| Formula | Symmetry | System | Method | Remark | Result |
|---|---|---|---|---|---|
| monoclinic GePdSe4 | No. 10 | - | r²SCAN+D3(BJ) | - | minimum distance from Ge to its nearest neighbors 2.510 Å; maximum first-shell bond length around germanium 2.555 Å |
| monoclinic HfNi2Se3 | No. 11 | - | r²SCAN+rVV10 | - | electronic density of states N(EF) with SO coupling 0.52 per eV per atom |
| tetragonal AgCuSb2Sr | No. 119 | - | r²SCAN+rVV10 | - | V/N 24.5 Å³/atom |
| hexagonal Ca2RhZn3(10-10) slab | No. 194 | thickness t = 9.2 Å | HSE06 hybrid DFT | - | workfunction 2.60 eV |
| orthorhombic BT4 | No. 59 | titanium monovacancy, at (0.25, 0.54, 0.69) on a 4e lattice site | HSE06 hybrid DFT | - | (2+/1+) double donor level above the valence band 0.27 eV; (2+/1+) double donor level below the conduction band 4.20 eV; (1+/0) donor level above the valence band 1.32 eV; (1+/0) donor level below the conduction band 3.14 eV; (0/1-) acceptor level above the valence band 1.91 eV; (0/1-) acceptor level below the conduction band 2.55 eV |
| trigonal Ag2MgSrZn2 | No. 164 | - | r2SCAN meta-GGA | - | (ρλ)_max (worst transport axis) 25.3 ×10⁻¹⁶ Ω m² |
| cubic Ba4CuNb3O12 | No. 229 | - | r2SCAN meta-GGA | - | V/N 14.0 Å³/atom |
| triclinic Br3CsIn | No. 2 | - | r2SCAN meta-GGA | - | V/N 43.7 Å³/atom |
| hexagonal AsNdPd | No. 194 | - | r²SCAN+SOC | The undoped crystal's own electrons and holes change the coefficient by 10 μV/K or more up to 10²⁰ per cm³ at 300 K, up to 10²¹ at 600 K and up to 10²¹ at 900 K, and the second set's often at heavier doping and lower temperature too. Those values, of which some even have their sign reversed, hang on the overlap, and on giving electrons and holes the same relaxation time. r2SCAN can close a real gap. In the DFT code and without spin-orbit coupling, HSE06 gives these bands no gap | intrinsic Seebeck coefficient at 300 K with DOS scattering 68 μV K⁻¹; intrinsic Seebeck coefficient at 600 K with DOS scattering 104 μV K⁻¹; intrinsic Seebeck coefficient at 900 K with DOS scattering 92 μV K⁻¹ |
| Sc3Rh2Ga9 | Immm | - | r2SCAN meta-GGA | - | bare intraband plasma frequency ħω_p 3.11 eV; smallest principal Drude plasma energy ħω_p 2.75 eV; ħω of the lowest plasmon 15.20 eV; solar absorptivity of the opaque material 44 %; daylight transmission at 10 nm thickness 17 %; spectral extent of optical hyperbolicity 0.00 eV |
| cubic palladium | No. 225 | palladium diffusing interstitially, path: the easiest | r²SCAN on a learned potential's paths | - | migration barrier 0.29 eV |
| film of InGaP2(100) [zincblende (110)] on Ca3SiO(100) | - | - | r²SCAN+rVV10 | - | separation work 1.49 J/m²; d_min (film–substrate) 2.50 Å |
| tetragonal Ru2WZn | No. 123 | - | GGA-PBEsol | - | D_calc 13.46 g cm⁻³; ⟨dNN⟩ 2.623 Å; lattice parameter along the a axis 3.053 Å; c lattice constant 5.973 Å; average Ru-site bond length (12 nearest neighbors) 2.757 Å |
| orthorhombic rubidium metatitanate | No. 64 | - | r2SCAN meta-GGA | - | phonon cut-off frequency ν_max 860 cm⁻¹; frequency of the uppermost LO branch as q → 0 860 cm⁻¹; centroid of the phonon DOS 274 cm⁻¹; first-moment Debye temperature 526 K; largest gap in the phonon spectrum 187 cm⁻¹; E_ZPE 51.0 meV atom⁻¹ |
| SrEu2I6 | P-31m | - | r²SCAN+rVV10 | - | net spin moment 1.56 μ_B/atom |
| trigonal O6TiWZn | No. 163 | - | r2SCAN meta-GGA | - | formation enthalpy -2.45 eV/atom |
| rhombohedral AlCr3Mn2Se8 | No. 166 | - | r2SCAN meta-GGA | - | electron DOS effective mass 0.97 m₀; effective conduction band density of states (300 K) 2.4e+19 cm^-3; splitting between the lowest CB and the next like-spin CB 0.01 eV; separation between the spin-up and spin-down conduction band minima 0.18 eV; hole effective mass mh* 1.2 m₀; mh* (DOS) 1.5 m₀ |
| monoclinic La3O12Sc4Y | No. 6 | at T = 600 K | r2SCAN meta-GGA | - | lattice contribution to the thermal conductivity parallel to a 2.2 W m-1 K-1; b-direction phonon thermal conductivity kph 2.2 W m-1 K-1; lattice part of the thermal conductivity along c 2.0 W m-1 K-1 |
| rhombohedral Cr3Mg2ScSe8 | No. 166 | - | r2SCAN meta-GGA | - | phonon cut-off frequency ν_max 318 cm⁻¹; frequency of the uppermost LO branch as q → 0 307 cm⁻¹; centroid of the phonon DOS 182 cm⁻¹; first-moment Debye temperature 348 K; largest gap in the phonon spectrum 0 cm⁻¹; E_ZPE 33.8 meV atom⁻¹ |
| orthorhombic IrLa2Zn | No. 38 | - | r2SCAN meta-GGA | - | rigidity modulus 10.2 GPa; Young's modulus E 28.8 GPa; Poisson's ratio ν 0.41; D_calc 8.62 g cm⁻³; bulk modulus of elasticity 51.1 GPa; universal elastic anisotropy index 5.2 |
| FeAlO2Cl2 | Pmm2 | - | r²SCAN+U+rVV10 shifted to the HSE06 gap | - | refractive index along the a axis at 589 nm 2.07; refractive index at 589 nm for light polarized along b 1.97; refractive index n in the crystallographic c direction at λ = 589 nm 2.00 |
| trigonal BaO6TaV | No. 143 | conduction electrons | HSE06+SOC | The electrons are so heavy that they may hop rather than move in bands, which the calculation assumes | thermoelectric power (TEP) at 900 K with doping of 1e+18 per cubic centimetre -886 μV K⁻¹; thermoelectric power (TEP) at 900 K with doping of 1e+19 per cubic centimetre -687 μV K⁻¹; thermoelectric power (TEP) at 900 K with doping of 1e+20 per cubic centimetre -489 μV K⁻¹; thermoelectric power (TEP) at 900 K with doping of 1e+21 per cubic centimetre -291 μV K⁻¹ |
| tetragonal Ag2Pd5Y | No. 139 | - | r2SCAN meta-GGA | - | formation enthalpy -0.47 eV/atom |
| SiO2(110) [I-42d]/ferroelectric orthorhombic HfO2(100) heterojunction | - | - | r²SCAN+rVV10 with HSE06 band edges | - | valence band discontinuity ΔEv (positive if higher in SiO2) -1.21 eV; conduction band discontinuity ΔEc (positive if higher in SiO2) 0.58 eV |
| Nb3Ga2 on O-terminated diamond(110) | - | - | r2SCAN meta-GGA | - | interface energy E_int -0.70 J/m² |
| tetragonal Mn2NiSi | No. 119 | - | r2SCAN meta-GGA | - | Im ε_inter at ħω = 0.5 eV 31; Im ε_inter at ħω = 0.75 eV 31; Im ε_inter at ħω = 1 eV 31; Im ε_inter at ħω = 1.25 eV 30; Im ε_inter at ħω = 1.5 eV 26; Im ε_inter at ħω = 2 eV 21 |
| K3CuCd2F9 | C2/m | - | r²SCAN+U | - | number of 3p electrons per potassium atom in filled states 6.0; centre of gravity of the occupied K 3p states with respect to the top of the valence band -11.55 eV; number of 3d electrons per copper atom in filled states 9.1; centre of gravity of the occupied Cu 3d states with respect to the top of the valence band -3.13 eV; number of 4d electrons per cadmium atom in filled states 9.9; centre of gravity of the occupied Cd 4d states with respect to the top of the valence band -5.99 eV |
| MgInAlF6 | P312 | - | r2SCAN meta-GGA | signs depend on the cell's orientation | r22 -0.70 pm/V; r41 0.06 pm/V |
| FeTa2F12 | P-1 | - | r²SCAN+U+rVV10 | - | principal EFG component Vzz at the Fe site 18.5 ×10²¹ V/m²; asymmetry parameter η of the Fe EFG tensor 0.04; principal EFG component Vzz at the Ta site 7.23 ×10²¹ V/m²; asymmetry parameter η of the Ta EFG tensor 0.26; Ta quadrupolar coupling magnitude 554 MHz; highest zero-field quadrupole resonance frequency of the Ta nuclei 118 MHz |
| Ac5U2S12 | C2/m | - | r²SCAN+rVV10 | - | electronic density of states N(EF) with SO coupling 0.10 per eV per atom |
| C20H15N3O | P-1 | - | r²SCAN+rVV10 | - | E(VB) − E(VB−1) 0.00 eV |
| triclinic C32H30O8S2 | No. 2 | pressure: 1.5 GPa | HSE06+D3(BJ) | - | calculated lowest direct bandgap 1.191 eV; mh* (harmonic average over directions) 6.044 m₀ |